Er5Tl3 (P63/mcm, #193) was studied in DFT (r2SCAN) (remark: 4f levels left out), where its distance to the convex hull equals 6 meV per atom, its density of states at the Fermi level equals 1.00 per eV per atom, its γ_band equals 18.96 mJ/(mol K²), its mass density equals 10.77 g/cm3 and its DFT+SOC formation energy equals -0.476 eV per atom.
ScNi5P2 (Immm, #71) was studied in DFT (r2SCAN), where its distance to the convex hull equals 38 meV per atom, its atomisation energy per atom equals 4.97 eV per atom, its density of states at the Fermi level equals 0.65 per eV per atom, its γ_band equals 12.32 mJ/(mol K²) and its mass density equals 6.85 g/cm3.